compound; symmetry; theory; result
Am2Ti2O5S2; I4/mmm, tetragonal; r²SCAN; "unit-cell volume 337.7 Å³; number of formula units Z 2"
Th5Ge4Se; Immm, orthorhombic; r2SCAN+rVV10; "unit-cell volume 554.4 Å³; number of atoms in the cell 20"
HfS2Br2; P-1, triclinic; PET-MAD-S 1.6+D3(BJ) (machine-learned potential); unit-cell volume (Z = 2) 258.1 Å³
InAlF4; Ima2, orthorhombic; PBE0; "unit-cell volume 339.8 Å³; number of formula units Z 4; volume per atom 14.16 Å³"
Al4Ti3O12; R-3, rhombohedral; SevenNet-l3i5 (machine-learned potential); unit-cell volume (hexagonal axes, Z = 3) 546.5 Å³
PbTa2O6; C2/m, monoclinic; GGA-PBEsol; "unit-cell volume 265.5 Å³; number of formula units Z 2"
LiGa2Ge; P4/mmm, tetragonal; r²SCAN; "unit-cell volume (4 atoms) 66.23 Å³; volume per atom 16.56 Å³"
LiSi2N3; Cmc21, orthorhombic; GGA-PBEsol; "unit-cell volume 233.6 Å³; number of formula units Z 4"